[r2SCAN + SOC] Ruddlesden–Popper SnCs2I2Cl2, holes: maximum PF/τ at room temperature = 5.7 ×10¹⁰ W/(m K² s), maximum PF/τ at 600 K = 10 ×10¹⁰ W/(m K² s), maximum PF/τ at 900 K = 14 ×10¹⁰ W/(m K² s)
[r2SCAN+U] Na3Fe2PdO6 (C2/m): electron density-of-states effective mass = 22 mₑ, N_c at room temperature = 2.7e+21 cm^-3, energy separation to the next conduction band of the same spin = 0.00 eV, valence-band hole effective mass = 24 mₑ, effective hole mass for density of states calculations = 25 mₑ, valence-band effective DOS at room temperature = 3.2e+21 cm^-3
[MACE-MPA-0 (machine-learned potential)] L12 Fe3Pt (Pm-3m), +1% biaxial strain in the (111) plane: strain energy = 2.478 meV per atom, average in-plane stress (σ_xx + σ_yy)/2 (tensile > 0) = 2.976 GPa
[r2SCAN] Al2ZnPt2 (P4/mbm): unsigned quadrupole coupling constant (QCC) of Al = 8.15 MHz, highest ν_NQR(Al) = 2.26 MHz
[LDA] IrTe6Cl3 (R-3c): cell volume per atom = 27.6 Å³/atom
[HISS] NbRuCu (I4mm), (110) surface, 11.4 Å film: calculated VBM–CBM gap = 0.00 eV
[r2SCAN] ordered TiGe0.25Si0.75 (P2_1/m): calculated VBM–CBM gap = 0.00 eV
[r2SCAN+rVV10] C15 Co2Nb: calculated VBM–CBM gap = 0.00 eV [lab value: band gap 0 eV (MgCu2 type, a metal, no gap)]
[r2SCAN+rVV10 with HSE06 band edges] Sn3CdCs2Se8 (P2_12_12_1), point defect Cd_{Cs}, 4a site at x = 0.24, y = 0.18, z = 0.16, growth conditions giving the lowest defect formation energy: formation energy in the +1 charge state with the Fermi level at the valence band maximum = 0.32 eV, formation energy in the -1 charge state with the Fermi level at the valence band maximum = 3.72 eV
[r2SCAN] Fe13Ge2 (P-1): mean E_vac for a set of vacancies = 1.34 eV
[r2SCAN] ordered LaMg1.5Zn0.5 (R-3m): real relative permittivity (n² − k²) at 633 nm = -11, ε_2 at 633 nm = 19
[r2SCAN shifted to the HSE06 gap] CaGeO4H2 (Cc): refractive index in the long-wavelength limit = 1.69, electronic contribution to the dielectric constant = 2.86, refractive index n (λ = 589 nm) = 1.71, long-wavelength birefringence = 0.024, optical anisotropy Δn (589 nm) = 0.025, Abbe number = 58
[r2SCAN+rVV10] ZrPdTe3 (P2_1/m): L* (CIELAB colour) = 71, redness (a*) = -3, CIE b* = 3, CIE 1976 a,b chroma = 4
[SevenNet-l3i5+D3(BJ) (machine-learned potential)] MgGeO3 (P4mm): single-crystal elastic constant C11 = 199.9 GPa, single-crystal elastic constant C12 = 118.9 GPa, single-crystal elastic constant C13 = 42.58 GPa, single-crystal elastic constant C33 = 155.6 GPa, single-crystal elastic constant C44 = -894.0 GPa
[r2SCAN] ScPt2Zn3 (P6/mmm), +1% biaxial strain in the (0001) plane: calculated VBM–CBM gap = 0.00 eV
[r2SCAN+U and HSE06] MnLa3O6 (Cmc2_1): elastic constant C44 = 36.5 GPa, elastic constant C55 = 45.5 GPa, elastic constant C66 = 33.0 GPa
[r2SCAN] TiCa2O4 (Pnma): isochoric specific heat capacity (298 K) = 0.702 J g⁻¹ K⁻¹
[r2SCAN+rVV10] Cs2BaIn4B4N4 (P-6m2): Wulff-averaged surface energy = 0.27 J/m^2, relative area of the most exposed facet family in the Wulff construction = 83 %, degree of flatness of the equilibrium particle shape = 9.43, particle elongation (Gibbs–Wulff construction) = 1, equilibrium morphology sphericity = 0.46
[r2SCAN+U] Sn2MnF11 (C2): Mn-site μ_spin magnitude (incl. SOC) = 3.28 μB, net spin moment with SOC = 4.00 μB per formula unit
[r2SCAN + SOC] VCrSe3 (P2_1/m): m_orb(V) for M ∥ b = -0.020 μB
[r2SCAN] Nb3Ba2FrO10 (P4/mmm): principal EFG component V_zz at the Fr site = 3.22 ×10²¹ V/m², (V_xx − V_yy)/V_zz at the Fr site = 0.00, principal EFG component V_zz at the Ba site = 2.31 ×10²¹ V/m², (V_xx − V_yy)/V_zz at the Ba site = 0.00, unsigned quadrupole coupling constant (QCC) of Ba = 13.2 MHz, highest ν_NQR(Ba) = 6.58 MHz
[r2SCAN] Ni3CoTe4O4 (I4mm) (remark: doubtful: the cell and its end members may not have kept one structure): ΔE_mix vs. P4/nmm NiTeO and P4/nmm CoTeO = -37.11 meV per atom
[r2SCAN + SOC] HfSc2MgN4 (P2/m) (remark: The undoped crystal's own electrons and holes change the coefficient by 10 μV/K or more up to 10¹⁸ per cm³ at 300 K, up to 10²⁰ at 600 K and up to 10²⁰ at 900 K, and the second set's often at heavier doping and lower temperature too. Those values, of which some even have their sign reversed, hang on the gap, and on giving electrons and holes the same relaxation time. r2SCAN usually makes a gap too narrow. HSE06 gives these bands a gap of 0.72 eV): intrinsic conductivity per relaxation time σ/τ at room temperature along the least conductive axis = 0.043 ×10¹⁸ per Ω m s, intrinsic conductivity per relaxation time σ/τ at 600 K along the least conductive axis = 0.49 ×10¹⁸ per Ω m s, intrinsic conductivity per relaxation time σ/τ at 900 K along the least conductive axis = 1.4 ×10¹⁸ per Ω m s
[a dielectric-dependent hybrid + SOC] β-Al0.25Ga1.75O3/β-In0.25Ga1.75O3 on β-Ga2O3(−201): barrier height for electrons going from β-Al0.25Ga1.75O3 to β-In0.25Ga1.75O3 = -0.208 eV, calculated energy gap of β-Al0.25Ga1.75O3 = 5.247 eV, calculated energy gap of β-In0.25Ga1.75O3 = 4.871 eV
[r2SCAN] Ag3Na4RbF12 (Im-3): Ag magnetic moment = 0.37 μB, F magnetic moment = 0.07 μB
[r2SCAN] Sn3Pd4Mg (I4/mmm): K_0 = 119 GPa
[r2SCAN+U] Ti2V4O9 (P-3c1): E_above_hull = 0.0 meV per atom, crystallographic density D_x = 4.77 g/cm³
[r2SCAN] Nb4FeNi (P4/mcc): principal EFG component V_zz at the Ni site = 2.10 ×10²¹ V/m², (V_xx − V_yy)/V_zz at the Ni site = 0.00, unsigned quadrupole coupling constant (QCC) of Ni = 8.23 MHz, highest ν_NQR(Ni) = 4.12 MHz
[r2SCAN+rVV10] C15H8OCl4 (P1): E_above_hull = 252 meV per atom, cohesive energy = 5.17 eV atom⁻¹, crystallographic density D_x = 1.73 g/cm³
[HSE06+D3] InSiSe3 (R-3), neutral point defect v_{Se}, under selenium-rich conditions: defect formation enthalpy ΔH_f = 2.64 eV
[r2SCAN+rVV10] MnMg3Se4 (P-43m): magnetic moment per atom = 0.00 μB per atom
[r2SCAN+rVV10 with HSE06 band edges] Rb2Se2 (P-62m), Sb on Se's site, site 4h at 1/3 2/3 0.2: number of unpaired spins in charge state +1 = 2, number of unpaired spins in charge state 0 = 1